Simulation summary

| compound | symmetry | method | result |
|---|---|---|---|
| Hf2TaC2N | Imm2 | r2SCAN | cell volume V (12 atoms) 140.9 Å³ |
| chalcopyrite AgAlSe2 | I-42d | MACE-MPA-0 (machine-learned potential) | cell volume V (Z = 4) 406.4 Å³; volume per atom 25.40 Å³ |